DFT results

In₂Zn₃Se₆ (R3), N_Se, site 3a at 0 0 0.3 by r2SCAN+rVV10 with HSE06 band edges (remark: further charges may be stable) -> trap level Et − Ev (−/0) 0.41 eV, trap depth Ec − Et (−/0) 1.47 eV
Rb₂SeI₂Cl₄ (I4/m), Hᵢ by r2SCAN+rVV10 with HSE06 band edges -> trap level Et − Ev (0/+) 0.93 eV, trap depth Ec − Et (0/+) 1.07 eV